DFT results

Compound & Symmetry & Method & Result \\
\hline
PdSe$_6$Br$_2$ & No. 2 & r2SCAN+rVV10 & electrons per atom (filled shells, Pd 4d) 8.9; band centre from the valence band top (filled shells, Pd 4d) -2.47 eV; electrons per atom (filled shells, Se 4p) 4.0; band centre from the valence band top (filled shells, Se 4p) -3.40 eV; electrons per atom (filled shells, Br 4p) 5.4; band centre from the valence band top (filled shells, Br 4p) -2.48 eV \\
TlCaInCl$_6$ & No. 163 & r2SCAN+rVV10 & electrons per atom (filled shells, Cl 3p) 5.5; band centre from the valence band top (filled shells, Cl 3p) -1.84 eV \\